First-principles data

We ran hybrid DFT (HSE06) on Mn2La2O5 (space group Pbam) (remark: another spin order may be lower) and found that its net magnetic moment is 7.99 μB/formula unit.

When weberite-type TaY3O7 (space group C222_1) is calculated with hybrid DFT (HSE06), the net magnetic moment is 0.00 μB/formula unit.

When NiP2O6 (space group P-31m) is calculated with r2SCAN+U, the net magnetic moment is 0.00 μB/formula unit.

When SnAu2CdSeS3 (space group Cm) is calculated with r2SCAN+rVV10, the net magnetic moment is 0.00 μB/formula unit.